Simulation summary

* Ba1 Cd1 Cl1 Sb1 (P4/nmm): r²SCAN magnetic moment 0.00 μB/formula unit
* Cl2 N1 Pu2 S1 (Pmc2<sub>1</sub>): r²SCAN+rVV10 net magnetic moment 9.0 μB per formula unit
* Ga1 Nb1 O6 Sr2 (Fm-3m): r²SCAN net moment 0.00 μB per formula unit
* NiO(OH) (R-3m): r²SCAN magnetic moment 1.0 μB/formula unit